First-principles data

[rev-vdW-DF2] AgInO in Pma2, #28: unit cell volume = 229.3 Å³, number of formula units Z = 4
[DFT (PBEsol)] β-WO3 in Pbcn, #60: unit cell volume (Z = 8) = 437.8 Å³
[r2SCAN+D3(BJ)] POI3 in Pmn21: unit cell volume = 377.0 Å³, number of formula units Z = 2, volume per atom = 37.70 Å³
[r2SCAN meta-GGA] TiHf5C5 in C2/m, #12: unit cell volume (Z = 2) = 289.7 Å³, volume per atom = 13.17 Å³